Al1 Mn1 Pd1 Rh1 (space group No. 119) by DFT (r2SCAN) -> shear modulus 75.9 GPa, Young's modulus of elasticity 199 GPa, ν 0.31, density 8.63 g/cc, B 178 GPa, A_U 1.1